{"formula": "Mg2GeS4", "sg": "Pnma", "xc": "r²SCAN", "electron Frohlich coupling": 1.30, "electron polaron binding [meV]": 60, "electron polaron mass [m_e]": 0.74, "hole Frohlich coupling": 1.79, "hole polaron binding [meV]": 83, "hole polaron mass [m_e]": 1.6}
{"formula": "CaBi2ZrO6", "sg": "R3", "xc": "r²SCAN", "spontaneous polarisation [μC/cm²]": 108, "switching barrier upper bound [meV/atom]": 162, "polar well depth upper bound [meV/atom]": 27.3, "ideal switching field upper bound [MV/cm]": 59.0, "non-polar reference's energy above the crystal [meV/atom]": 27.3}
{"formula": "hexagonal Ho(0001) deposited on B2 VTc(111)", "xc": "r2SCAN+rVV10", "work of separation [J/m²]": 3.94, "shortest distance across [Å]": 2.53, "contact potential [eV]": -0.87}
{"formula": "triclinic Ti5Sr5O13", "sg": "P-1", "xc": "r2SCAN+DMFT at 600 K, paramagnetic, with an assumed rate for phonons", "remark": "with mostly assumed scattering", "resistivity at 600 K by DMFT [μΩ cm]": 402}
{"formula": "rhombohedral SnHf6C", "sg": "R-3", "case": "(11-20) surface, film 12.7 angstroms in thickness", "xc": "GGA-PBEsol", "density of states within about 0.2 eV of the Fermi level [states/eV per atom]": 0.907}
{"formula": "Mg3ZnO4", "sg": "Pmmm", "case": "Zn vacancy, in the growth that favours it most", "xc": "r2SCAN with HSE06 band edges", "remark": "further charges may be stable", "formation energy with Fermi level at valence band top (charge +2) [eV]": 4.41, "formation energy with Fermi level at valence band top (charge -1) [eV]": 4.07, "formation energy with Fermi level at valence band top (charge -2) [eV]": 5.34}
{"formula": "orthorhombic Ta2MgS4", "sg": "Imm2", "xc": "HSE", "computed least direct gap [eV]": 0.92, "computed band gap with spin-orbit coupling [eV]": 0.48, "computed least direct gap with spin-orbit coupling [eV]": 0.69}
{"formula": "triclinic C2H10K4N2OPbSe4", "sg": "P-1", "xc": "r2SCAN+rVV10", "mean Bader basin volume (Se) [Å³]": 42.8}
{"formula": "orthorhombic In5Zn8Mg7N5S15", "sg": "Pmc21", "xc": "HSE", "computed least direct gap [eV]": 1.41, "computed band gap with spin-orbit coupling [eV]": 1.39}
{"formula": "tetragonal Ni2ErSi2", "sg": "I4/mmm", "xc": "r²SCAN", "width of hyperbolic range [eV]": 0.00, "mean interband ε2 from 800 to 2500 nm": 28}
{"formula": "amorphous Hf53Ba35Zr12 oxide", "xc": "r2SCAN+rVV10", "remark": "a learned potential made the glass", "density [g/cm³]": 7.14}
{"formula": "tetragonal CoLi4", "sg": "I4/m", "xc": "GGA-PBEsol", "lowest optical phonon at the zone centre (negative if imaginary) [cm⁻¹]": 163.2}
{"formula": "rhombohedral Zn3Mg2SSe4", "sg": "R3m", "case": "+1.6% (10-10) biaxial strain", "xc": "r²SCAN", "lowest optical phonon at the zone centre (negative if imaginary) [cm⁻¹]": 37.17}
{"formula": "hexagonal AmB3F12", "sg": "P63/m", "xc": "r²SCAN", "volume [Å³/atom]": 12.7}
{"formula": "C10H18CaCl2F2N2O4", "sg": "P21", "xc": "r2SCAN+rVV10", "mean Bader charge (F) [e]": -0.69}
{"formula": "rhombohedral NiCuF6", "sg": "R-3", "xc": "r2SCAN+U", "remark": "without LO-TO splitting", "highest zone-center phonon frequency [cm-1]": 586}